Calculated properties

| Formula | Symmetry | Functional | Result |
|---|---|---|---|
| Cs3GaTe4 | Imm2, no. 44 | r²SCAN+rVV10 | density of states at the Fermi level 0.40 per eV per atom |
| lithium thioindate (LiInS2) | Pna2_1, no. 33 | MPB, on r²SCAN with the gap of HSE06 | shortest wavelength with anomalous dispersion in a waveguide 771 nm |